Calculated properties

When monoclinic BaGe₂S₅ (Cm, no. 8) is calculated with r2SCAN+rVV10, the unit cell volume is 387.0 Å³, the number of formula units Z is 2 and the volume per atom is 24.19 Å³.

When rhombohedral NiMn (R-3m, no. 166) is calculated with PET-OMat-S (machine-learned potential), the unit cell volume (hexagonal axes) is 128.8 Å³ and the number of formula units Z is 6.

We ran DFT-PBE on rhombohedral Y₂Pt₂BiSb (R3m, no. 160) and found that its unit cell volume (hexagonal axes) is 447.2 Å³, its number of formula units Z is 3 and its volume per atom is 24.85 Å³.

When CdI2-type silicon(IV) sulfide is calculated with HSE06+D3, the unit cell volume (3 atoms) is 51.51 Å³.

We ran DFT-r2SCAN on orthorhombic KNaNbOF₅ (Pna2₁, no. 33) and found that its unit cell volume is 567.0 Å³ and its number of atoms in the cell is 36.

We ran DFT-r2SCAN on orthorhombic MgHf₅Co₆ (Immm, no. 71) and found that its unit cell volume (24 atoms) is 371.5 Å³.

We ran LAK on tetragonal Ti₄NiZn (P4/mmm, no. 123) and found that its unit cell volume is 95.37 Å³, its number of atoms in the cell is 6 and its volume per atom is 15.89 Å³.

We ran PET-OMAD-S (machine-learned potential) on Hf2TiN3 (C2/m) and found that its unit cell volume is 257.8 Å³, its number of atoms in the cell is 24 and its volume per atom is 10.74 Å³.

When monoclinic Li₂Mg₃SnS₆ (C2/m, no. 12) is calculated with DFT-r2SCAN, the unit cell volume (24 atoms) is 428.9 Å³ and the volume per atom is 17.87 Å³.

We ran DFT-r2SCAN on cubic tricopper nitride and found that its unit cell volume (Z = 1) is 54.32 Å³ and its volume per atom is 13.58 Å³.

When Y2Fe2O5 (Pbam) is calculated with PBE+U, the unit cell volume (Z = 2) is 222.5 Å³.

When rhombohedral In₈PAs₅Sb₂ (R3m, no. 160) is calculated with DFT-PBEsol, the unit cell volume (hexagonal axes) is 1411 Å³ and the number of formula units Z is 3.